Computed values

formula; space group; system; theory; remark; result
Pd₅AuAl₃; P6₃/mcm; -; r2SCAN; -; "4d-projected local density of states at the Fermi level per eV per palladium atom 0.22; 5d-projected local density of states at the Fermi level per eV per gold atom 0.12; 3p-projected local density of states at the Fermi level per eV per aluminum atom 0.37"
BGO (bismuth germanate); -; O-site vacancy; DD-RSH-CAM; further charges may be stable; "E(+2/0) - E_VBM 2.88 eV; E_CBM - E(+2/0) 3.21 eV"
Sr2AlTaN4; I-4; -; HSE06; -; net magnetization 0.00 μB/atom
barium diselenide (BaSe₂); C2/c; interstitial H atom; r2SCAN+rVV10 with HSE06 band edges; -; "zero-phonon line (ZPL) for hole capture at q = 0 0.90 eV; Franck–Condon relaxation energy on hole trapping by the 0 charge state 0.62 eV"